Computed values

With r2SCAN, we obtain for Sc2Pt4GaSi3 (#115) a volume-normalised absorption cross-section of a small spherical particle in water over 400–700 nm of 15 μm²/μm³ and a volume-normalised absorption cross-section of a small spherical particle in water over 700–1350 nm of 7.1 μm²/μm³.